Computed values

Compound	Symmetry	Method	Result
GaAlN2	C2/m	LDA	volume of the conventional unit cell (16 atoms) 138.9 Å³; volume per atom 8.683 Å³
ZnY2SiN4	I-42m	r2SCAN	unit cell volume (Z = 2) 225.8 Å³
Au6 Nb2 Ta1	R-3m, rhombohedral	LDA	volume of the conventional unit cell (hexagonal axes) 447.9 Å³; number of atoms in the cell 27
antifluorite potassium sulphide	-	RPBE	unit cell volume (12 atoms) 443.2 Å³